crystal; space group; system; theory; remark; result
titanium sulfide (Ti2S3); P-31c; neutral point defect S_i, supercell of 40 atoms; HSEsol; -; density of states within about 0.4 eV of the Fermi level 0.361 states/eV per atom
Ag2CdSiS4; I-42m; conduction electrons; r²SCAN + SOC; -; "Seebeck coefficient at 600 K (doping 1e+18 per cm³) -392 μV/K; Seebeck coefficient at 600 K (doping 1e+19 per cm³) -203 μV/K; Seebeck coefficient at 600 K (doping 1e+20 per cm³) -68 μV/K"
strontium aluminum arsenide (Sr3Al2As4); C2/c; conduction electrons; r²SCAN + SOC; -; "highest power factor over relaxation time (300 K) 14 ×10¹⁰ W/(m K² s); highest power factor over relaxation time (600 K) 31 ×10¹⁰ W/(m K² s); highest power factor over relaxation time (900 K) 42 ×10¹⁰ W/(m K² s)"
amorphous ZrO (atomic ratio Zr:O = 33.3:66.7); -; point defect C_i, avg. over sites; HSE06; "this method missed its lab check; a learned potential made the glass; only 1 of 6 sites gave a value"; "vertical level above valence band (charge +4 to +3) 4.57 eV; vertical level below conduction band (charge +4 to +3) 0.67 eV"
beta-Mn3Al9Si; -; Rh at infinite dilution; r2SCAN; "it replaces Mn; with a chemical potential of -1.02 eV for the replaced atom"; heat of solution from its element -2.39 eV
SrY2Mg3; P4/mmm; -; r2SCAN; -; resistivity times mean free path along worst axis 30.2 ×10⁻¹⁶ Ω m²
tungsten nickel aluminum germanide (W2Ni4Al3Ge3); I4/mmm; -; r2SCAN; -; lowest optical phonon at the zone centre (negative if imaginary) -41.59 cm⁻¹
Ga3In3P2Sb4; Cm; biaxially strained by -3% in the (001) plane; HSE06; -; calculated smallest direct gap 0.178 eV
TaPd8; I4/mmm; -; PET-OMat-S (machine-learned potential); -; volume 15.4 Å³ per atom
intermetallic Y2PdZn7; P-4m2; -; r2SCAN; -; "colour CIELAB (L*) 84; colour CIELAB (a*) 1; colour CIELAB (b*) 24; colour CIELAB (C*) 24"
Na5Nd4Si4O16F; I-4; point defect Cl_O, 8g site at (0.11, 0.38, 0.03); HSE06; 4f levels left out; "transition level above valence band (+1/-1) 5.18 eV; transition level below conduction band (+1/-1) 1.15 eV"
ScMo3Mn8Al6C6; Cm; double counting: fixed, bands: r2scan, kelvin: 600; r²SCAN+DMFT at 600 K with a fixed double counting; -; magnetic ions' share of the states at the poorer edge of the gap by DMFT, taken as 0 if there is no gap or a wide band sets it 0.00 %
Pm-3m TmMg(100) on Pm-3m CoAl(100); -; -; r²SCAN+rVV10; -; "work of separation 4.41 J/m²; shortest distance across 2.39 Å; contact potential -1.17 eV"
C12H19Cl3O2; P21; -; HSE06; -; calculated band gap 5.97 eV
intermetallic HfMnRh2; P4/mmm; -; r²SCAN + SOC; -; orbital moments (spins along a, Hf) -0.006 μB
RuSi4P4; P1; self-trapped hole; r2SCAN; no self-trapped carrier was found; trapping energy 0.00 eV